Crystal & Symmetry & Theory & Volume [Å³/atom] \\
\hline
Ru$_{2}$RhGa$_{3}$ & Cmmm, orthorhombic & DFT-r2SCAN & 13 \\
Zr$_{6}$CuIn$_{2}$ & P$\bar{6}$2m, hexagonal & DFT-r2SCAN & 22 \\